compound; symmetry; theory; formation energy per atom [eV atom⁻¹]
GeF4; I-43m; r2SCAN+rVV10; -2.5
ScAg2; I4/mmm; r2SCAN0; -0.3
K3CdB5O10; P21/c; PBE+D3; -2.3
Ge3Ru6SiZn2; No. 107; MACE-MPA-0 (machine-learned potential); -0.2